Simulation summary

Pt4SeS5Te2 (P1); rVV10; cell volume V 253.8 Å³; number of formula units Z 1; volume per atom 21.15 Å³
Na2Ca5Si4S8 (P-3m1); r2SCAN+rVV10; cell volume V 426.9 Å³; number of atoms in the cell 19
SnGe (P-6m2); GFN1-xTB (tight binding); cell volume V 113.4 Å³; number of formula units Z 2
NiPtZn10 (Imm2); PET-OMat-S (machine-learned potential); cell volume V 338.6 Å³; number of atoms in the cell 24
YAuGe (P63mc); BEEF-vdW; cell volume V (6 atoms) 128.9 Å³
ordered Al0.5Ga0.5PO4 (Cm); PET-MAD-S 1.6 (machine-learned potential); cell volume V 263.4 Å³; number of atoms in the cell 24
LiFeP (P4/nmm); PET-OMat-S (machine-learned potential); cell volume V (Z = 2) 79.80 Å³
LaMn3Ge2 (P63/mmc); DFT (r2SCAN); cell volume V (Z = 2) 230.9 Å³
Na2ScSbS4 (P2/m); DFT (r2SCAN); cell volume V 172.4 Å³; number of formula units Z 1
InGa2Al3N6 (P3m1); PET-OMat-S+D3(BJ) (machine-learned potential); cell volume V 139.2 Å³; number of atoms in the cell 12; volume per atom 11.60 Å³
ordered SnSe0.75S0.25 (C2); PET-OMat-S (machine-learned potential); cell volume V 440.0 Å³; number of atoms in the cell 16
Ba3MnN3 (P63/m); DFT (r2SCAN); cell volume V (14 atoms) 318.5 Å³
WZrS3Se (P3m1); GFN1-xTB (tight binding) (remark: doubtful: it relaxed to a cell whose proportions differ from the given one's by over 8%); cell volume V 117.8 Å³; number of atoms in the cell 6
Y3RuZn3Ge2 (P-62m); DFT (PBEsol); cell volume V (9 atoms) 169.6 Å³
Be2ZnHgS4 (Pm); PET-OMat-S (machine-learned potential); cell volume V (8 atoms) 147.2 Å³
CsSbS2 (P21/c); B3LYP (remark: it relaxed far from the starting structure); cell volume V (16 atoms) 662.4 Å³; volume per atom 41.40 Å³
LiAgS (P42/mmc); PET-OMAD-S (machine-learned potential); cell volume V (6 atoms) 104.0 Å³
Na2PdC2 (P-3m1); hybrid DFT (HSE06); cell volume V 91.35 Å³; number of atoms in the cell 5; volume per atom 18.27 Å³
Ti6VRh5 (Cmmm); DFT (r2SCAN); cell volume V 350.9 Å³; number of atoms in the cell 24; volume per atom 14.62 Å³
HoTm5N6 (C2/m); DFT (r2SCAN); cell volume V (24 atoms) 330.7 Å³; volume per atom 13.78 Å³
tetragonal dimanganese antimonide (P4/nmm); PBE0; cell volume V (Z = 2) 121.6 Å³
Be12BC5 (P4/nmm); DFT (r2SCAN); cell volume V (Z = 2) 248.8 Å³
ScAg2Sn (Pnma); DFT (r2SCAN); cell volume V (Z = 4) 336.0 Å³
InAlAsSb (R3m); DFT (PBEsol); cell volume V (hexagonal axes) 342.5 Å³; number of formula units Z 3; volume per atom 28.54 Å³
NiAuSi2 (Pmn21); DFT (PBE); cell volume V (Z = 2) 120.8 Å³
Ca2ThMn4Si4 (I4/mmm); DFT (r2SCAN); cell volume V (22 atoms) 422.2 Å³
MgSnCl6 (P312); r2SCAN+D3(BJ); cell volume V 182.5 Å³; number of atoms in the cell 8; volume per atom 22.81 Å³
Cd3HgSe4 (R3m); mBEEF; cell volume V (hexagonal axes) 705.1 Å³; number of formula units Z 3
HP-bismuth trioxide; hybrid DFT (HSE06); cell volume V (Z = 4) 326.4 Å³
TaNbPt2Au8 (C2/m); DFT (r2SCAN); cell volume V 409.7 Å³; number of formula units Z 2; volume per atom 17.07 Å³
ordered In0.2Ga0.8As (R3m); PET-MAD-S 1.6+D3(BJ) (machine-learned potential); cell volume V (hexagonal axes) 706.6 Å³; number of atoms in the cell 30
Ga2GeSe4 (Cccm); DFT (r2SCAN); cell volume V (Z = 4) 677.3 Å³